First-principles data

We ran GGA-PBEsol on Sn2Tl4La3 in C2/m, #12 and found that its unit-cell volume is 528.5 Å³ and its number of atoms in the cell is 18.
When BeCuSe2 in P-4m2, #115 is calculated with r2SCAN meta-GGA, the unit-cell volume is 74.32 Å³, the number of atoms in the cell is 4 and the volume per atom is 18.58 Å³.